DFT results

Compound & Symmetry & Theory & Result \\
\hline
SrRu2As2 & I4/mmm & MACE-MPA-0 (machine-learned potential) & conventional cell volume 203.3 Å³; number of atoms in the cell 10 \\
orthorhombic AlZnNiSc & No. 44 & HSE & unit cell volume 118.7 Å³; number of atoms in the cell 8 \\
half-Heusler SnCuMg & - & GGA-PBEsol & unit-cell volume (Z = 4) 233.3 Å³; volume per atom 19.44 Å³ \\
Ti2MoPd & Fm-3m & DFT-LDA & volume of the conventional unit cell 234.5 Å³; number of formula units Z 4; volume per atom 14.66 Å³ \\
CaInAlSe4 & I-4 & SevenNet-l3i5+D3(BJ) (machine-learned potential) & conventional cell volume (Z = 2) 390.5 Å³ \\
monoclinic PbGeBr4 & No. 12 & SCAN+rVV10 & cell volume V (12 atoms) 383.6 Å³ \\
orthorhombic Al6NbTi5 & No. 71 & PET-OMat-S (machine-learned potential) & volume of the conventional unit cell 391.5 Å³; number of formula units Z 2 \\
GeSiO4 & C2221 & r²SCAN & volume of the conventional unit cell 343.9 Å³; number of atoms in the cell 24; volume per atom 14.33 Å³ \\
RhPdBi & P4/nmm & GGA-PBEsol & volume of the conventional unit cell 110.1 Å³; number of formula units Z 2 \\
rhombohedral Tl4CdSb4Se & No. 160 & HSE12s & unit cell volume (hexagonal axes) 1065 Å³; number of atoms in the cell 30 \\
monoclinic ordered Ta0.25Nb0.75Se2 & No. 10 & PBE+D3(BJ) & cell volume (12 atoms) 255.8 Å³ \\
LuOF & P21/c & HSE & cell volume (12 atoms) 161.6 Å³ \\